Computed values

crystal; symmetry; system; theory; remark; result
monoclinic BaYBSe₄; P2₁/m; -; r²SCAN and r²SCAN+rVV10; has imaginary modes; "electronic permittivity 6.22; refractive index 2.49; birefringence 0.127; reflectance below the gap 0.183; electronic polarisability 26.5 Å³ per formula unit; highest polar longitudinal frequency 584 cm-1"
orthorhombic Ca₂AgN; Cmcm; (1 1 0)-oriented surface, film thickness 10.4 Å; GGA-PBEsol; -; work function 2.57 eV
tetragonal FeRh₃Ga₂; P4/mmm; -; r2SCAN meta-GGA; -; "absorption of a small sphere in water (400 to 700 nm) 11 μm²/μm³; absorption of a small sphere in water (700 to 1350 nm) 5.4 μm²/μm³"
monoclinic HfTi₂Ni₄As₄; Pm; electron carriers; r²SCAN + SOC; The undoped crystal's own electrons and holes change the coefficient by 10 μV/K or more up to 10²¹ per cm³ at 300 K, up to 10²¹ at 600 K and up to 10²¹ at 900 K, and the second set's often at heavier doping and lower temperature too. Those values hang on the overlap, and on giving electrons and holes the same relaxation time. r2SCAN can close a real gap. HSE06 gives these bands no gap; "highest power factor over relaxation time (300 K) 4.0 ×10¹⁰ W/(m K² s); highest power factor over relaxation time (600 K) 3.0 ×10¹⁰ W/(m K² s); highest power factor over relaxation time (900 K) 1.3 ×10¹⁰ W/(m K² s)"
orthorhombic RbNdMo₂O₈; Pbcn; electron self-trapping; r2SCAN meta-GGA; -; "trapping energy 0.72 eV; level below conduction band 1.76 eV; distortion energy 1.04 eV; hopping barrier 0.31 eV"
amorphous Hf₀.₅₂Sr₀.₃₉Y₀.₀₉O₁.₄₁N₀.₁₁; -; -; r²SCAN+rVV10; "a learned potential made the glass; this method failed its lab check; its conductivities tend to be low"; "Allen-Feldman thermal conductivity at 300 K 0.688 W/(m K); thermal diffusivity at 300 K 0.311 mm²/s"
Hf6In2Al; P-62m; -; r2SCAN meta-GGA; -; "unscreened plasma energy of free electrons 3.79 eV; least unscreened plasma energy over polarisations 1.82 eV; lowest plasmon 15.59 eV; plasmonic quality −ε1/ε2 at 633 nm 0.07; sunlight absorbed by an opaque piece 44 %; daylight through a 10 nm film 29 %"
rhombohedral ordered YbTe₀.₈S₀.₂; R3̄m; -; r²SCAN+rVV10; -; net moment 0.00 μB per atom